DFT results

[HSE06+MBD-FI] orthorhombic germanium monosulfide (Pnma), scheme: MBD-FI, parts: layers: HSE06+MBD-FI exfoliation energy = 30.3 meV Å⁻²